First-principles data

Li on Ga's site next to Zn on Ga's site in wurtzite GaN (space group P63mc) was studied in r²SCAN (remark: the host may rearrange around Li_Ga–Zn_Ga(+1); a lower state of Li_Ga–Zn_Ga(+1) may be missing), where its Eb (energy cost of separating the pair) for (Li(Ga)-Zn(Ga))^• formed from Li(Ga)^• + Zn(Ga)^× equals 0.23 eV.
IrCuF6 (space group P-1, No. 2) was studied in PBEsol+U, where its electronic contribution to the dielectric constant equals 3.66, its ionic dielectric constant ε_ion equals 2.76, its n equals 1.91, its Δn equals 0.197, its electronic zero-frequency reflectivity R(0) equals 0.098 and its electronic contribution to the polarizability equals 11.2 Å³ per formula unit.
Within HSE06 + spin-orbit coupling, the junction between InAs and In0.125Al0.875As0.375Sb0.625, coherently strained to (001)-oriented In0.75Al0.25As is found to have a CBO (In0.125Al0.875As0.375Sb0.625 − InAs) of 1.25 eV, a VBO (InAs − In0.125Al0.875As0.375Sb0.625) of -0.0651 eV, a computed band gap of InAs of 0.316 eV and a computed band gap of In0.125Al0.875As0.375Sb0.625 of 1.50 eV.
In3MnTl3Br8 (space group R-3m, No. 166) was studied in r2SCAN+U+rVV10, where its mean Mn spin magnetic moment including the spin polarization it induces equals 5 μB.
C8H16Ag2N8Pt (space group P-1, No. 2) was studied in r2SCAN+rVV10, where its n(N 2p) per atom summed over filled states equals 3.8, its occupied N 2p band center relative to the valence band maximum equals -5.47 eV, its n(H 1s) per atom summed over filled states equals 0.6 and its occupied H 1s band center relative to the valence band maximum equals -7.09 eV.
Within r2SCAN+U, Li4Ni3Ti3O16Te2 (space group Cm, No. 8) is found to have a modulus of elasticity in shear of 64 GPa and a Young's modulus of elasticity of 162 GPa.
Within HSE, Mg2ZnCdS4 (space group I-4) is found to have a computed direct gap Eg,dir of 3.535 eV.
Within r2SCAN shifted to the HSE06 gap, CsC4O2N2H3S (space group C2/m, No. 12) is found to have a refractive index n (λ → ∞) of 1.78, an electronic contribution to the dielectric constant of 3.18, a 589 nm refractive index of 1.84, a long-wavelength Δn of 0.366, a birefringence value (Δn) at λ = 589 nm of 0.424 and an Abbe number Vd of 20.
O-site C (CO) in double perovskite calcium orthotellurate (4e site (0.26, 0.73, 0.43)) was studied in r2SCAN with HSE06 band edges, where its zero-phonon line for electron capture in charge state +4 equals 2.91 eV, its Franck-Condon shift dFC for capture of an electron by a center of charge +4 equals 1.65 eV, its mean phonon energy Eph for capture of an electron by the +4 charge state equals 45 meV, its S (Huang–Rhys, lower bound) for e⁻ capture at q = +4 equals 36.6, its classical nonradiative multiphonon (NMP) barrier for electron capture in charge state +4 equals 0.24 eV and its PL peak position for radiative electron capture by the +4 charge state equals 1.26 eV.
P-type conduction in tetracalcium trialuminate (Ca4Al6O13) (space group I-43m, No. 217) was studied in HSE06 + spin-orbit coupling (remark: The holes are so heavy that they may hop rather than move in bands, which the calculation assumes), where its Seebeck coefficient (1e+18 cm⁻³ doping, 600 K) equals 917 μV/K, its Seebeck coefficient (1e+19 cm⁻³ doping, 600 K) equals 719 μV/K, its Seebeck coefficient (1e+20 cm⁻³ doping, 600 K) equals 521 μV/K and its Seebeck coefficient (1e+21 cm⁻³ doping, 600 K) equals 326 μV/K.
AlAsF8 (space group P-1, No. 2) was studied in r²SCAN, where its E_f equals -2.9 eV per atom.
Within r²SCAN, Ti3InN2 (space group P63/mmc, No. 194) is found to have a ħω_p of 2.82 eV, a square root of the mean-square Fermi velocity of 2.64 ×10⁵ m/s, a ρ0 × λ of 17.3 ×10⁻¹⁶ Ω m², a minimum plasma frequency of 2.61 eV, an ωp,max of 2.91 eV and a ρ0λ along the best axis of 15.7 ×10⁻¹⁶ Ω m².